Calculated properties

[PET-OMat-S (machine-learned potential)] LiZrIrPb in F-43m: average volume per atom = 18 Å3/atom
[DFT-r2SCAN] Fe2RhPt in P4/mmm, (111) surface, ending in Fe2RhPt over Fe2RhPt: local moment on the iron atoms nearest the surface = 3.45 μ_B
[r²SCAN+rVV10] C4H9NaO7 in #2: first moment of the normalized sodium partial phonon density of states = 196 cm-1, first moment of the normalized hydrogen partial phonon density of states = 1671 cm-1, first moment of the normalized carbon partial phonon density of states = 888 cm-1, first moment of the normalized oxygen partial phonon density of states = 443 cm-1
[DFT-r2SCAN] CdGe2O5 in #2: 1D u_rms(Cd) at 0 K = 0.039 Å, 1D u_rms(Ge) at 0 K = 0.033 Å, 1D u_rms(O) at 0 K = 0.055 Å